Calculated properties

Q: What does r²SCAN+rVV10 give for Hf(0001) on top of Na2Te(111) (remark: this method failed a lab check: work of separation)?
A: The work of separation W_sep is 0.676 J m⁻².

Task: estimate the r²SCAN+rVV10 result for NbO2(100) on top of ZrSiO4(100).
Answer: work of separation W_sep 1.19 J m⁻², shortest nearest-neighbour distance across the interface 2.08 Å and interface dipole potential step ΔV 0.204 eV

Task: estimate the r²SCAN+rVV10 result for Th3N4(01-15) on top of FeP2(001).
Answer: work of separation W_sep 1.96 J m⁻², shortest nearest-neighbour distance across the interface 1.66 Å and interface dipole potential step ΔV -1.74 eV

Task: estimate the r²SCAN+rVV10 result for Na3OCl(100) on top of TiO2(100) (P42/mnm).
Answer: work of separation W_sep 1.47 J m⁻², shortest nearest-neighbour distance across the interface 1.74 Å and interface dipole potential step ΔV -2.29 eV

Q: What does r²SCAN+rVV10 give for Ti2AlN(0001) on top of GaAsO4(01-12) (remark: this method failed a lab check: work of separation)?
A: The work of separation W_sep is 5.44 J m⁻².

Task: estimate the r²SCAN+rVV10 result for RbSmS2(0001) on top of Tm2O2S(0001).
Answer: work of separation W_sep 0.169 J m⁻², shortest nearest-neighbour distance across the interface 3.06 Å and interface dipole potential step ΔV -0.278 eV

Q: What does r²SCAN+rVV10 give for P-3m1 SnSe2(0001) on P63/mmc BN(0001)?
A: The work of separation W_sep is 0.297 J m⁻², the shortest nearest-neighbour distance across the interface is 3.42 Å and the interface dipole potential step ΔV is 0.253 eV.

Task: estimate the r²SCAN+rVV10 result for a Ni(111)/GeO2(100) (rutile structure) stack (remark: this method failed a lab check: a work of adhesion's change between two substrates).
Answer: work of separation W_sep 1.22 J m⁻², work of adhesion W_ad (at most 2γ_metal) 1.22 J m⁻² and equilibrium contact angle 120 deg